Computed values

At the DFT (PBEsol) level, hafnium tin sulfide (HfSnS4) [P21/m, No. 11] shows a unit cell volume (Z = 2) of 243.6 Å³. According to DFT (LDA), Te4As3PI4 [P3m1, No. 156] has a cell volume (Z = 1) of 351.6 Å³. At the DFT (PBE) level, double perovskite IrCaBa2O6 (remark: not the ground state) shows a unit-cell volume (Z = 4) of 603.1 Å³ and a volume per atom of 15.08 Å³. According to DFT (r2SCAN), Fe2NiPd intermetallic [Pmma, No. 51] has a unit cell volume (Z = 2) of 100.9 Å³ and a volume per atom of 12.61 Å³.